Computed values

r2SCAN meta-GGA gives Ti5Pt4Au in No. 123 an energy above hull of 27 meV/atom, a cohesive energy of 5.83 eV/atom, a states at Fermi level of 0.63 per eV per atom, an unenhanced Sommerfeld coefficient of 14.8 mJ/(mol K²), a density of 12.91 g/cm³ and a formation energy with spin-orbit coupling of -0.875 eV/atom.
r2SCAN+rVV10 predicts that CaLa3Y3Se8 in No. 166 has an energy above hull of 19 meV/atom, a cohesive energy of 5.53 eV/atom, a states at Fermi level of 0.27 per eV per atom, an unenhanced Sommerfeld coefficient of 9.4 mJ/(mol K²) and a density of 5.51 g/cm³.
r2SCAN meta-GGA gives Ta3S5 in No. 1 an energy above hull of 0.0 meV/atom, a cohesive energy of 6.07 eV/atom, a states at Fermi level of 0.06 per eV per atom, an unenhanced Sommerfeld coefficient of 1.12 mJ/(mol K²), a density of 8.05 g/cm³ and a formation energy with spin-orbit coupling of -1.236 eV/atom.
r2SCAN meta-GGA predicts that Pd5Bi6 in No. 71 has an energy above hull of 114 meV/atom, a cohesive energy of 3.27 eV/atom, a states at Fermi level of 0.42 per eV per atom, an unenhanced Sommerfeld coefficient of 10.8 mJ/(mol K²), a density of 11.79 g/cm³ and a formation energy with spin-orbit coupling of -0.100 eV/atom.
r2SCAN meta-GGA predicts that MoFe4 in No. 139 has an energy above hull of 83 meV/atom, a cohesive energy of 4.78 eV/atom, a states at Fermi level of 0.74 per eV per atom, an unenhanced Sommerfeld coefficient of 8.75 mJ/(mol K²) and a density of 8.57 g/cm³.
r2SCAN meta-GGA gives LaRhPdSnSb in No. 129 an energy above hull of 33 meV/atom, a cohesive energy of 4.78 eV/atom, a states at Fermi level of 0.49 per eV per atom, an unenhanced Sommerfeld coefficient of 5.80 mJ/(mol K²), a density of 8.83 g/cm³ and a formation energy with spin-orbit coupling of -0.919 eV/atom.
r2SCAN meta-GGA predicts that Zr4FeZn3 in No. 123 has an energy above hull of 25 meV/atom, a cohesive energy of 4.23 eV/atom, a states at Fermi level of 0.49 per eV per atom, an unenhanced Sommerfeld coefficient of 9.20 mJ/(mol K²) and a density of 7.14 g/cm³.
r2SCAN meta-GGA gives Y4CuZn2Ga in R-3m an energy above hull of 36 meV/atom, a cohesive energy of 3.68 eV/atom, a states at Fermi level of 0.77 per eV per atom, an unenhanced Sommerfeld coefficient of 14.56 mJ/(mol K²) and a density of 5.78 g/cm³.
r2SCAN meta-GGA gives Hf2ZrAuN in P4/mmm an energy above hull of 103 meV/atom, a cohesive energy of 6.35 eV/atom, a states at Fermi level of 0.50 per eV per atom, an unenhanced Sommerfeld coefficient of 5.90 mJ/(mol K²), a density of 12.8 g/cm³ and a formation energy with spin-orbit coupling of -1.046 eV/atom.
r2SCAN+rVV10 predicts that HfZr2Bi3 in No. 63 has an energy above hull of 0.0 meV/atom, a cohesive energy of 4.83 eV/atom, a states at Fermi level of 0.54 per eV per atom, an unenhanced Sommerfeld coefficient of 7.56 mJ/(mol K²), a density of 11.04 g/cm³ and a formation energy with spin-orbit coupling of -0.419 eV/atom.
r2SCAN meta-GGA predicts that Zr8Ti in No. 139 has an energy above hull of 85 meV/atom, a cohesive energy of 5.49 eV/atom, a states at Fermi level of 1.47 per eV per atom, an unenhanced Sommerfeld coefficient of 31.14 mJ/(mol K²) and a density of 6.34 g/cm³.
r2SCAN meta-GGA gives TiCoGa in No. 160 an energy above hull of 91 meV/atom, a cohesive energy of 4.51 eV/atom, a states at Fermi level of 0.36 per eV per atom, an unenhanced Sommerfeld coefficient of 2.58 mJ/(mol K²) and a density of 6.94 g/cm³.
r2SCAN meta-GGA gives Pd8In2S in No. 123 an energy above hull of 5 meV/atom, a cohesive energy of 4.14 eV/atom, a states at Fermi level of 0.31 per eV per atom, an unenhanced Sommerfeld coefficient of 8.0 mJ/(mol K²) and a density of 10.62 g/cm³.
r2SCAN meta-GGA predicts that Sr2ZnIn in P4/mmm has an energy above hull of 41 meV/atom, a cohesive energy of 2.22 eV/atom, a states at Fermi level of 0.63 per eV per atom, an unenhanced Sommerfeld coefficient of 5.92 mJ/(mol K²) and a density of 4.70 g/cm³.
r2SCAN meta-GGA gives RbCoTaS3 in No. 11 an energy above hull of 32 meV/atom, a cohesive energy of 4.85 eV/atom, a states at Fermi level of 0.16 per eV per atom, an unenhanced Sommerfeld coefficient of 2.28 mJ/(mol K²), a density of 5.45 g/cm³ and a formation energy with spin-orbit coupling of -1.128 eV/atom.
r2SCAN meta-GGA predicts that Hf4AuSiC2 in No. 187 has an energy above hull of 99 meV/atom, a cohesive energy of 6.92 eV/atom, a states at Fermi level of 0.42 per eV per atom, an unenhanced Sommerfeld coefficient of 8.00 mJ/(mol K²), a density of 12.55 g/cm³ and a formation energy with spin-orbit coupling of -0.828 eV/atom.